Calculated properties

r2SCAN gives Li$_7$NbO$_6$ (space group R3, rhombohedral) a most intense Raman peak of 738 cm⁻¹, an area fraction of the most intense Raman line in per cent of 37, an absolute Raman scattering efficiency of the strongest line of 92 ×10⁻⁹ per cm per sr, a sum of the scattering efficiencies of all Raman lines of 250 ×10⁻⁹ per cm per sr and an average ion-clamped dielectric constant of 3.39.

r2SCAN predicts that Sr$_{10}$O(PO$_4$)$_6$ (space group P3, trigonal) has a most intense Raman peak of 946 cm⁻¹, an area fraction of the most intense Raman line in per cent of 17, an absolute Raman scattering efficiency of the strongest line of 28 ×10⁻⁹ per cm per sr, a sum of the scattering efficiencies of all Raman lines of 170 ×10⁻⁹ per cm per sr and an average ion-clamped dielectric constant of 2.78.

r2SCAN predicts that Ti$_2$NiRuSb$_2$ (space group I-42d, tetragonal) has a most intense Raman peak of 244 cm⁻¹, an area fraction of the most intense Raman line in per cent of 36, an absolute Raman scattering efficiency of the strongest line of 6100 ×10⁻⁹ per cm per sr, a sum of the scattering efficiencies of all Raman lines of 17000 ×10⁻⁹ per cm per sr and an average ion-clamped dielectric constant of 19.72.

r2SCAN predicts that matlockite-type PbBrF has a most intense Raman peak of 87 cm⁻¹, an area fraction of the most intense Raman line in per cent of 45, an absolute Raman scattering efficiency of the strongest line of 280 ×10⁻⁹ per cm per sr, a sum of the scattering efficiencies of all Raman lines of 620 ×10⁻⁹ per cm per sr and an average ion-clamped dielectric constant of 4.80.

r²SCAN+rVV10 and r²SCAN predicts that SbPO$_4$ (space group P2$_1$/m, monoclinic) has a most intense Raman peak of 356 cm⁻¹, an area fraction of the most intense Raman line in per cent of 45, an absolute Raman scattering efficiency of the strongest line of 420 ×10⁻⁹ per cm per sr, a sum of the scattering efficiencies of all Raman lines of 940 ×10⁻⁹ per cm per sr and an average ion-clamped dielectric constant of 3.50.

r2SCAN gives Ba$_2$(NO$_3$)(OH)$_3$ (space group P-62m, hexagonal) a most intense Raman peak of 1086 cm⁻¹, an area fraction of the most intense Raman line in per cent of 40, an absolute Raman scattering efficiency of the strongest line of 51 ×10⁻⁹ per cm per sr, a sum of the scattering efficiencies of all Raman lines of 130 ×10⁻⁹ per cm per sr and an average ion-clamped dielectric constant of 2.75.

r²SCAN+rVV10 and r²SCAN gives Ca$_2$MgBiSb (space group Cmc2$_1$, orthorhombic) a most intense Raman peak of 60 cm⁻¹, an area fraction of the most intense Raman line in per cent of 37, an absolute Raman scattering efficiency of the strongest line of 4000 ×10⁻⁹ per cm per sr, a sum of the scattering efficiencies of all Raman lines of 11000 ×10⁻⁹ per cm per sr and an average ion-clamped dielectric constant of 10.32.